{"formula": "WReS4", "sg": "P-1", "case": "sheet, 1 layer", "xc": "r2SCAN+D3(BJ)", "average distance from each atom to its closest neighbor [Å]": 2.383, "thickness between the outermost atoms [Å]": 3.540, "lattice parameter along the a axis [Å]": 6.433, "lattice constant b [Å]": 6.435}
{"formula": "CoCuAl2", "sg": "No. 225", "case": "(110) slab, 10.2 Å film", "xc": "r2SCAN", "average distance from each atom to its closest neighbor [Å]": 2.460, "separation of the film's two opposite outermost atomic planes [Å]": 8.341, "minimum distance between any two atoms [Å]": 2.397}
{"formula": "TlCdInCl6", "sg": "No. 149", "case": "on the lattice of TlHgInCl6", "xc": "HSE06", "average distance from each atom to its closest neighbor [Å]": 2.637, "Cd-site bond length averaged over the 6 nearest neighbours [Å]": 2.654}
{"formula": "Ca6ZnGa", "sg": "No. 139", "case": "(100) slab, 10.5 Å film", "xc": "r2SCAN", "average distance from each atom to its closest neighbor [Å]": 3.253, "separation of the film's two opposite outermost atomic planes [Å]": 8.081, "minimum distance between any two atoms [Å]": 3.065}
{"formula": "LaGaF6", "sg": "No. 148", "xc": "PBEsol", "average distance from each atom to its closest neighbor [Å]": 1.950, "Ga-site bond length averaged over the 6 nearest neighbours [Å]": 1.898}
{"formula": "Ru3Co", "sg": "No. 194", "case": "(10-10) slab, 13.7 Å film", "xc": "PBEsol", "average distance from each atom to its closest neighbor [Å]": 2.544, "separation of the film's two opposite outermost atomic planes [Å]": 12.00, "minimum distance between any two atoms [Å]": 2.516}
{"formula": "V5Ga4", "sg": "No. 139", "case": "+2.25% biaxial strain in the (001) plane, other dimensions held", "xc": "r2SCAN", "average distance from each atom to its closest neighbor [Å]": 2.604, "min. V–1NN distance [Å]": 2.578, "longest V bond length in the first coordination shell [Å]": 3.024}
{"formula": "In2PSb", "sg": "Cm", "case": "(010) surface, 10.9 Å film", "xc": "HSE06", "average distance from each atom to its closest neighbor [Å]": 2.611, "separation of the film's two opposite outermost atomic planes [Å]": 9.609, "minimum distance between any two atoms [Å]": 2.507}
{"formula": "LaRh2Si2N", "sg": "I4/mmm", "case": "(100) surface, 4.0 Å film", "xc": "r2SCAN", "average distance from each atom to its closest neighbor [Å]": 2.053, "separation of the film's two opposite outermost atomic planes [Å]": 2.318, "minimum distance between any two atoms [Å]": 1.787}
{"formula": "EuCuOSe", "sg": "No. 129", "case": "(100) slab, 3.9 Å film", "xc": "PBEsol", "average distance from each atom to its closest neighbor [Å]": 2.263, "separation of the film's two opposite outermost atomic planes [Å]": 3.059, "minimum distance between any two atoms [Å]": 2.182}
{"formula": "Ir7Rh2", "sg": "No. 162", "case": "(11-20) slab, 9.4 Å film", "xc": "r2SCAN", "average distance from each atom to its closest neighbor [Å]": 2.633, "separation of the film's two opposite outermost atomic planes [Å]": 8.290, "minimum distance between any two atoms [Å]": 2.607}
{"formula": "U2SbN2", "sg": "I4/mmm", "case": "(100) surface, 5.7 Å film", "xc": "PBEsol", "average distance from each atom to its closest neighbor [Å]": 2.310, "separation of the film's two opposite outermost atomic planes [Å]": 3.813, "minimum distance between any two atoms [Å]": 2.145}
{"formula": "Sr4RhAg", "case": "thin (010)-oriented layer, about 14 Å thick (on the ordered crystal's own axes), with Ca for the outermost Sr", "xc": "PBEsol", "average distance from each atom to its closest neighbor [Å]": 3.044, "thickness between the outermost atoms [Å]": 11.60, "shortest interatomic distance between a substituted site and the remainder of the film [Å]": 2.870}
{"formula": "CoTeBr", "sg": "P21/m", "case": "on the lattice of CoTeI", "xc": "r2SCAN+rVV10", "average distance from each atom to its closest neighbor [Å]": 2.538, "Br-site bond length averaged over the 3 nearest neighbours [Å]": 2.568}
{"formula": "Mo2P (dimolybdenum phosphide)", "sg": "No. 140", "case": "on the lattice of Mo2B", "xc": "r2SCAN", "average distance from each atom to its closest neighbor [Å]": 2.388, "P-site bond length averaged over the 10 nearest neighbours [Å]": 2.390}
{"formula": "YBiO2I2", "sg": "No. 99", "case": "+3% biaxial strain in the (001) plane, other dimensions held", "xc": "r2SCAN+D3(BJ)", "average distance from each atom to its closest neighbor [Å]": 2.674, "min. O–1NN distance [Å]": 2.279, "longest O bond length in the first coordination shell [Å]": 2.357}
{"formula": "HfCuSn", "sg": "No. 186", "case": "+2% uniaxial strain along [1-100], other dimensions held", "xc": "r2SCAN", "average distance from each atom to its closest neighbor [Å]": 2.694, "min. Sn–1NN distance [Å]": 2.628, "longest Sn bond length in the first coordination shell [Å]": 3.091}
{"formula": "Zr2NiP2", "sg": "P63/mmc", "case": "(11-20) surface, 3.7 Å film", "xc": "r2SCAN", "average distance from each atom to its closest neighbor [Å]": 2.443, "separation of the film's two opposite outermost atomic planes [Å]": 2.233, "minimum distance between any two atoms [Å]": 2.294}
{"formula": "RbScO2", "case": "thin (110)-oriented layer, about 10 Å thick (on the ordered crystal's own axes), with Cs for the outermost Rb", "xc": "PBEsol", "average distance from each atom to its closest neighbor [Å]": 2.158, "thickness between the outermost atoms [Å]": 9.064, "shortest interatomic distance between a substituted site and the remainder of the film [Å]": 2.982}
{"formula": "CdAlAsSe", "sg": "No. 160", "case": "(11-20) slab, 8.2 Å film", "xc": "HSE06", "average distance from each atom to its closest neighbor [Å]": 2.459, "separation of the film's two opposite outermost atomic planes [Å]": 6.804, "minimum distance between any two atoms [Å]": 2.367}
{"formula": "As2SSe2", "sg": "R-3m", "case": "sheet, 2 layers", "xc": "HSE06+D3", "average distance from each atom to its closest neighbor [Å]": 2.601, "thickness between the outermost atoms [Å]": 15.45, "average interlayer spacing [Å]": 9.270}
{"formula": "Zr5Zn", "sg": "No. 189", "case": "+0.75% shear strain between [1-100] and [11-20]", "xc": "r2SCAN", "average distance from each atom to its closest neighbor [Å]": 3.047, "min. Zr–1NN distance [Å]": 2.975, "longest Zr bond length in the first coordination shell [Å]": 3.240}
{"formula": "InAlAsBi", "sg": "No. 17", "case": "on the lattice of InAlAsSb", "xc": "r2SCAN", "average distance from each atom to its closest neighbor [Å]": 2.577, "Bi-site bond length averaged over the 4 nearest neighbours [Å]": 2.747}
{"formula": "La2CuSi2", "sg": "C2/m", "case": "(010) surface, 4.2 Å film", "xc": "r2SCAN", "average distance from each atom to its closest neighbor [Å]": 2.545, "separation of the film's two opposite outermost atomic planes [Å]": 2.817, "minimum distance between any two atoms [Å]": 2.285}
{"formula": "HgTeSe2", "sg": "C2/m", "case": "sheet, 1 layer", "xc": "HSE06+D3", "average distance from each atom to its closest neighbor [Å]": 2.548, "thickness between the outermost atoms [Å]": 2.936, "lattice parameter along the a axis [Å]": 3.965, "lattice constant b [Å]": 6.682}
{"formula": "Ti2Mo2N3", "sg": "No. 139", "case": "(100) slab, 8.4 Å film", "xc": "r2SCAN", "average distance from each atom to its closest neighbor [Å]": 2.044, "separation of the film's two opposite outermost atomic planes [Å]": 6.549, "minimum distance between any two atoms [Å]": 1.982}
{"formula": "YCuPb", "case": "thin (10-10)-oriented layer, about 8 Å thick, with Ni for the outermost Cu", "xc": "PBEsol", "average distance from each atom to its closest neighbor [Å]": 2.698, "thickness between the outermost atoms [Å]": 6.948, "shortest interatomic distance between a substituted site and the remainder of the film [Å]": 2.588}
{"formula": "Zr5Fe4Co", "sg": "No. 123", "case": "(110) slab, 6.6 Å film", "xc": "r2SCAN", "average distance from each atom to its closest neighbor [Å]": 2.716, "separation of the film's two opposite outermost atomic planes [Å]": 4.696, "minimum distance between any two atoms [Å]": 2.579}
{"formula": "RbNa2BN2", "sg": "No. 139", "case": "on the lattice of KNa2BN2", "xc": "HSE06", "average distance from each atom to its closest neighbor [Å]": 1.983, "Rb-site bond length averaged over the 20 nearest neighbours [Å]": 3.237}
{"formula": "RbCeSe2", "sg": "No. 166", "case": "(11-20) slab, 4.3 Å film", "xc": "PBEsol", "average distance from each atom to its closest neighbor [Å]": 2.938, "separation of the film's two opposite outermost atomic planes [Å]": 2.519, "minimum distance between any two atoms [Å]": 2.778}
{"formula": "PtAuGa2", "case": "thin (110)-oriented layer, about 9 Å thick (on the ordered crystal's own axes), with In for the outermost Ga", "xc": "PBEsol", "average distance from each atom to its closest neighbor [Å]": 2.552, "thickness between the outermost atoms [Å]": 8.752, "shortest interatomic distance between a substituted site and the remainder of the film [Å]": 2.697}
{"formula": "RuCu3Al6", "sg": "No. 156", "case": "+3.6% shear strain between [1-100] and [0001]", "xc": "r2SCAN", "average distance from each atom to its closest neighbor [Å]": 2.467, "min. Ru–1NN distance [Å]": 2.424, "longest Ru bond length in the first coordination shell [Å]": 2.866}